{"formula": "F5 K3 Sr1", "sg": "P2_1/m, #11", "xc": "DFT-r2SCAN", "unit-cell volume (Z = 8) [Å³]": 1334}
{"formula": "Ca2 O6 Pt1 Y1", "sg": "P2_1/c, #14", "xc": "DFT-r2SCAN", "unit-cell volume (Z = 2) [Å³]": 256.8, "volume per atom [Å³]": 12.84}
{"formula": "B2 Ge1 Ta5", "sg": "I4/mcm, #140", "xc": "DFT-r2SCAN", "unit-cell volume [Å³]": 453.4, "number of atoms in the cell": 32}
{"formula": "Ag3 Hf1 K1 Te4", "sg": "P-43m, #215", "xc": "DFT-HSE06", "unit-cell volume [Å³]": 325.4, "number of formula units Z": 1}